Formula, Space group, Case, Theory, Result, expt.
Al0.3125In0.6875P/ZnSe0.875S0.125 heterostructure grown on GaAs(110), -, -, HSE06 + spin-orbit coupling, ΔEv (Al0.3125In0.6875P relative to ZnSe0.875S0.125) 0.479 eV; calculated Eg(In0.6875Al0.3125P) 2.006 eV; calculated Eg(ZnS0.125Se0.875) 2.336 eV, -
BiSF, "P63mc, No. 186", on the lattice of BiSeF, r2SCAN+D3(BJ), electron band mass 0.49 mₑ, -
Bi3SbSe2Te4, "R3m, No. 160", "+1.5% uniaxial strain along [1-100], other dimensions held", PET-OMat-S+D3(BJ) (machine-learned potential), "strain energy 1.483 meV atom⁻¹; σ (uniaxial, tension positive) 0.937 GPa", -
VCrO4-III, -, -, r2SCAN+U, surface V_O formation energy 2.09 eV, -
IrSbTe0.5S0.5, "P213, No. 198", configurationally random alloy, r2SCAN meta-GGA, average nearest-neighbor distance d(Ir–S) 2.55 angstrom; average nearest-neighbor distance d(Ir–Te) 2.63 angstrom; average nearest-neighbor distance d(Sb–S) 2.56 angstrom; average nearest-neighbor distance d(Sb–Te) 2.77 angstrom, -
Y3Sc2Ga2N7, I4/mmm, -, v2-sregTM, directionally averaged hole effective mass (harmonic mean) 0.345 mₑ, -
Zr2CSe, "R-3m, No. 166", -, r2SCAN meta-GGA, plasma energy 2.52 eV; rms electron group velocity at EF 4.08 ×10⁵ m/s; figure of merit ρ0λ 35.8 ×10⁻¹⁶ Ω m²; minimum plasma frequency 0.94 eV; ħω_p (max) 3.01 eV; product of bulk resistivity and mean free path (ρ0λ) along the optimal axis 25.8 ×10⁻¹⁶ Ω m², -
CrCl3, "C2/m, No. 12", -, r2SCAN+rVV10, ΔEf -1.6 eV per atom, formation enthalpy = -560 kJ/mol (monoclinic)